First-principles data

Crystal & Space group & Method & Result \\
\hline
MnCoNiZn intermetallic & F$\bar{4}$3m, no. 216 & r²SCAN & Drude plasma energy ħΩ_p 5.03 eV; √⟨v_F²⟩ 4.47 ×10⁵ m/s; product of resistivity and mean free path 9.94 ×10⁻¹⁶ Ω m²; degree of spin polarization of the current 60 % \\
MgCu2-type NdPt$_{2}$ & - & r²SCAN & Drude plasma energy ħΩ_p 3.36 eV; √⟨v_F²⟩ 5.62 ×10⁵ m/s; product of resistivity and mean free path 25.0 ×10⁻¹⁶ Ω m² \\
Sr$_{3}$PtAg intermetallic & P2$_{1}$/c, no. 14 & r²SCAN & Drude plasma energy ħΩ_p 2.19 eV; √⟨v_F²⟩ 3.53 ×10⁵ m/s; product of resistivity and mean free path 37.9 ×10⁻¹⁶ Ω m²; minimum plasma energy ħω_p 1.83 eV; ω$_{p}$,max 2.60 eV; resistivity × MFP along the best axis 27.6 ×10⁻¹⁶ Ω m² \\
Ca$_{2}$PtZn$_{4}$Ga$_{3}$ intermetallic & P$\bar{4}$m2, no. 115 & r²SCAN & Drude plasma energy ħΩ_p 5.25 eV; √⟨v_F²⟩ 6.89 ×10⁵ m/s; product of resistivity and mean free path 13.3 ×10⁻¹⁶ Ω m²; minimum plasma energy ħω_p 3.88 eV; ω$_{p}$,max 5.81 eV; resistivity × MFP along the best axis 11.0 ×10⁻¹⁶ Ω m² \\
As$_{4}$Hf$_{2}$Ni$_{3}$PdZr & Pm, no. 6 & r²SCAN & Drude plasma energy ħΩ_p 1.01 eV; √⟨v_F²⟩ 2.54 ×10⁵ m/s; product of resistivity and mean free path 129 ×10⁻¹⁶ Ω m²; minimum plasma energy ħω_p 0.78 eV; ω$_{p}$,max 1.23 eV; resistivity × MFP along the best axis 86.6 ×10⁻¹⁶ Ω m² \\
titanium arsenide (TiAs) & P6$_{3}$/mmc, no. 194 & r²SCAN & Drude plasma energy ħΩ_p 2.51 eV; √⟨v_F²⟩ 2.97 ×10⁵ m/s; product of resistivity and mean free path 24.9 ×10⁻¹⁶ Ω m²; minimum plasma energy ħω_p 2.09 eV; ω$_{p}$,max 2.70 eV; resistivity × MFP along the best axis 22.9 ×10⁻¹⁶ Ω m² \\
YPd4Sn & C2/m & r²SCAN & Drude plasma energy ħΩ_p 4.08 eV; √⟨v_F²⟩ 5.38 ×10⁵ m/s; product of resistivity and mean free path 17.2 ×10⁻¹⁶ Ω m²; minimum plasma energy ħω_p 3.71 eV; ω$_{p}$,max 4.36 eV; resistivity × MFP along the best axis 15.0 ×10⁻¹⁶ Ω m² \\
Ti5AuSb3 & P63/mcm & r²SCAN & Drude plasma energy ħΩ_p 2.42 eV; √⟨v_F²⟩ 3.08 ×10⁵ m/s; product of resistivity and mean free path 27.6 ×10⁻¹⁶ Ω m²; minimum plasma energy ħω_p 2.08 eV; ω$_{p}$,max 2.98 eV; resistivity × MFP along the best axis 19.7 ×10⁻¹⁶ Ω m² \\
AuGeNaTe$_{3}$ & P2$_{1}$/m, no. 11 & r2SCAN+rVV10 & Drude plasma energy ħΩ_p 0.89 eV; √⟨v_F²⟩ 2.15 ×10⁵ m/s; product of resistivity and mean free path 166 ×10⁻¹⁶ Ω m²; minimum plasma energy ħω_p 0.35 eV; ω$_{p}$,max 1.33 eV; resistivity × MFP along the best axis 81.1 ×10⁻¹⁶ Ω m² \\
AgMnCrS4 & Imma & r²SCAN & Drude plasma energy ħΩ_p 0.92 eV; √⟨v_F²⟩ 2.11 ×10⁵ m/s; product of resistivity and mean free path 139 ×10⁻¹⁶ Ω m²; minimum plasma energy ħω_p 0.84 eV; ω$_{p}$,max 1.02 eV; resistivity × MFP along the best axis 128 ×10⁻¹⁶ Ω m² \\
lanthanum platinum telluride La$_{7}$Pt$_{2}$Te$_{2}$ & Imm2, no. 44 & r²SCAN & Drude plasma energy ħΩ_p 1.88 eV; √⟨v_F²⟩ 2.22 ×10⁵ m/s; product of resistivity and mean free path 33.7 ×10⁻¹⁶ Ω m²; minimum plasma energy ħω_p 1.34 eV; ω$_{p}$,max 2.55 eV; resistivity × MFP along the best axis 19.9 ×10⁻¹⁶ Ω m² \\
Zr$_{3}$MoRh$_{2}$ intermetallic & P$\bar{3}$m1, no. 164 & r²SCAN & Drude plasma energy ħΩ_p 3.55 eV; √⟨v_F²⟩ 3.89 ×10⁵ m/s; product of resistivity and mean free path 17.1 ×10⁻¹⁶ Ω m²; minimum plasma energy ħω_p 3.25 eV; ω$_{p}$,max 3.69 eV; resistivity × MFP along the best axis 15.8 ×10⁻¹⁶ Ω m² \\
ScZr$_{3}$Zn$_{4}$ intermetallic & P4/mmm, no. 123 & r²SCAN & Drude plasma energy ħΩ_p 2.54 eV; √⟨v_F²⟩ 2.80 ×10⁵ m/s; product of resistivity and mean free path 24.5 ×10⁻¹⁶ Ω m²; minimum plasma energy ħω_p 2.25 eV; ω$_{p}$,max 2.68 eV; resistivity × MFP along the best axis 22.5 ×10⁻¹⁶ Ω m² \\
PrAu3Al7 & R-3c & r²SCAN & Drude plasma energy ħΩ_p 3.58 eV; √⟨v_F²⟩ 7.11 ×10⁵ m/s; product of resistivity and mean free path 28.4 ×10⁻¹⁶ Ω m²; minimum plasma energy ħω_p 2.15 eV; ω$_{p}$,max 4.11 eV; resistivity × MFP along the best axis 22.0 ×10⁻¹⁶ Ω m² \\
yttrium iron boride Y$_{2}$FeB & R3m, no. 160 & r2SCAN+rVV10 & Drude plasma energy ħΩ_p 2.52 eV; √⟨v_F²⟩ 2.87 ×10⁵ m/s; product of resistivity and mean free path 26.7 ×10⁻¹⁶ Ω m²; minimum plasma energy ħω_p 1.63 eV; ω$_{p}$,max 2.86 eV; resistivity × MFP along the best axis 22.4 ×10⁻¹⁶ Ω m² \\
U2Os2Zn & Immm & r²SCAN & Drude plasma energy ħΩ_p 3.19 eV; √⟨v_F²⟩ 2.28 ×10⁵ m/s; product of resistivity and mean free path 13.8 ×10⁻¹⁶ Ω m²; minimum plasma energy ħω_p 2.84 eV; ω$_{p}$,max 3.51 eV; resistivity × MFP along the best axis 13.0 ×10⁻¹⁶ Ω m² \\
Br$_{2}$SeY$_{2}$ & R$\bar{3}$m, no. 166 & r2SCAN+rVV10 & Drude plasma energy ħΩ_p 3.08 eV; √⟨v_F²⟩ 5.07 ×10⁵ m/s; product of resistivity and mean free path 30.1 ×10⁻¹⁶ Ω m²; minimum plasma energy ħω_p 0.26 eV; ω$_{p}$,max 3.76 eV; resistivity × MFP along the best axis 20.1 ×10⁻¹⁶ Ω m² \\
V3FePt12 & P4/mmm & r²SCAN & Drude plasma energy ħΩ_p 3.35 eV; √⟨v_F²⟩ 2.58 ×10⁵ m/s; product of resistivity and mean free path 13.2 ×10⁻¹⁶ Ω m²; minimum plasma energy ħω_p 2.43 eV; ω$_{p}$,max 3.73 eV; resistivity × MFP along the best axis 10.8 ×10⁻¹⁶ Ω m² \\
barium zirconium tantalum sulfide Ba$_{2}$ZrTaS$_{6}$ & P2$_{1}$/c, no. 14 & r²SCAN & Drude plasma energy ħΩ_p 3.12 eV; √⟨v_F²⟩ 6.30 ×10⁵ m/s; product of resistivity and mean free path 31.8 ×10⁻¹⁶ Ω m²; minimum plasma energy ħω_p 3.08 eV; ω$_{p}$,max 3.17 eV; resistivity × MFP along the best axis 31.3 ×10⁻¹⁶ Ω m² \\
HfNiAl$_{2}$ intermetallic & P4/mmm, no. 123 & r²SCAN & Drude plasma energy ħΩ_p 5.11 eV; √⟨v_F²⟩ 6.28 ×10⁵ m/s; product of resistivity and mean free path 12.2 ×10⁻¹⁶ Ω m²; minimum plasma energy ħω_p 4.82 eV; ω$_{p}$,max 5.25 eV; resistivity × MFP along the best axis 11.1 ×10⁻¹⁶ Ω m² \\
V4RuRh4 & I4/mmm & r²SCAN & Drude plasma energy ħΩ_p 3.09 eV; √⟨v_F²⟩ 2.35 ×10⁵ m/s; product of resistivity and mean free path 13.9 ×10⁻¹⁶ Ω m²; minimum plasma energy ħω_p 2.69 eV; ω$_{p}$,max 3.76 eV; resistivity × MFP along the best axis 10.5 ×10⁻¹⁶ Ω m² \\
NiPtCuIn intermetallic & F$\bar{4}$3m, no. 216 & r²SCAN & Drude plasma energy ħΩ_p 6.93 eV; √⟨v_F²⟩ 7.64 ×10⁵ m/s; product of resistivity and mean free path 7.83 ×10⁻¹⁶ Ω m² \\
YCdIn intermetallic & P6$_{3}$mc, no. 186 & r²SCAN & Drude plasma energy ħΩ_p 2.23 eV; √⟨v_F²⟩ 5.76 ×10⁵ m/s; product of resistivity and mean free path 58.3 ×10⁻¹⁶ Ω m²; minimum plasma energy ħω_p 1.53 eV; ω$_{p}$,max 2.51 eV; resistivity × MFP along the best axis 46.7 ×10⁻¹⁶ Ω m² \\
Sr$_{2}$LaPd intermetallic & P4/nmm, no. 129 & r²SCAN & Drude plasma energy ħΩ_p 2.33 eV; √⟨v_F²⟩ 3.62 ×10⁵ m/s; minimum plasma energy ħω_p 0.90 eV; ω$_{p}$,max 2.78 eV \\
Sc2HfB6 & P6/mmm & r²SCAN & Drude plasma energy ħΩ_p 5.05 eV; √⟨v_F²⟩ 6.38 ×10⁵ m/s; product of resistivity and mean free path 12.7 ×10⁻¹⁶ Ω m²; minimum plasma energy ħω_p 4.35 eV; ω$_{p}$,max 5.36 eV; resistivity × MFP along the best axis 11.1 ×10⁻¹⁶ Ω m² \\
erbium palladium germanide ErPdGe & Imm2, no. 44 & r²SCAN & Drude plasma energy ħΩ_p 3.06 eV; √⟨v_F²⟩ 4.33 ×10⁵ m/s; product of resistivity and mean free path 26.5 ×10⁻¹⁶ Ω m²; minimum plasma energy ħω_p 2.13 eV; ω$_{p}$,max 3.99 eV; resistivity × MFP along the best axis 14.7 ×10⁻¹⁶ Ω m² \\
ytterbium cobalt silicide YbCo$_{2}$Si$_{2}$ & I4/mmm, no. 139 & r²SCAN & Drude plasma energy ħΩ_p 3.68 eV; √⟨v_F²⟩ 2.86 ×10⁵ m/s; product of resistivity and mean free path 14.3 ×10⁻¹⁶ Ω m²; minimum plasma energy ħω_p 3.15 eV; ω$_{p}$,max 4.56 eV; resistivity × MFP along the best axis 9.99 ×10⁻¹⁶ Ω m² \\
MoRu3P2 & Pmc21 & r²SCAN & Drude plasma energy ħΩ_p 1.81 eV; √⟨v_F²⟩ 2.23 ×10⁵ m/s; product of resistivity and mean free path 35.4 ×10⁻¹⁶ Ω m²; minimum plasma energy ħω_p 1.32 eV; ω$_{p}$,max 2.16 eV; resistivity × MFP along the best axis 26.5 ×10⁻¹⁶ Ω m² \\
yttrium rhodium iridium silicide Y$_{2}$Rh$_{3}$IrSi$_{4}$ & P$\bar{4}$m2, no. 115 & r²SCAN & Drude plasma energy ħΩ_p 3.73 eV; √⟨v_F²⟩ 4.49 ×10⁵ m/s; product of resistivity and mean free path 19.1 ×10⁻¹⁶ Ω m²; minimum plasma energy ħω_p 3.59 eV; ω$_{p}$,max 3.98 eV; resistivity × MFP along the best axis 17.1 ×10⁻¹⁶ Ω m² \\
magnesium rhodium telluride Mg$_{2}$RhTe & Cmcm, no. 63 & r²SCAN & Drude plasma energy ħΩ_p 3.85 eV; √⟨v_F²⟩ 6.82 ×10⁵ m/s; product of resistivity and mean free path 23.7 ×10⁻¹⁶ Ω m²; minimum plasma energy ħω_p 2.88 eV; ω$_{p}$,max 5.26 eV; resistivity × MFP along the best axis 14.2 ×10⁻¹⁶ Ω m² \\
Ca3ScZr2As6 & C2/m & r²SCAN & Drude plasma energy ħΩ_p 2.71 eV; √⟨v_F²⟩ 5.49 ×10⁵ m/s; product of resistivity and mean free path 38.7 ×10⁻¹⁶ Ω m²; minimum plasma energy ħω_p 2.11 eV; ω$_{p}$,max 2.97 eV; resistivity × MFP along the best axis 31.9 ×10⁻¹⁶ Ω m² \\
Ca$_{2}$Pd$_{3}$Au$_{4}$ intermetallic & Fmmm, no. 69 & r²SCAN & Drude plasma energy ħΩ_p 4.28 eV; √⟨v_F²⟩ 6.75 ×10⁵ m/s; product of resistivity and mean free path 18.7 ×10⁻¹⁶ Ω m²; minimum plasma energy ħω_p 3.99 eV; ω$_{p}$,max 4.51 eV; resistivity × MFP along the best axis 15.7 ×10⁻¹⁶ Ω m² \\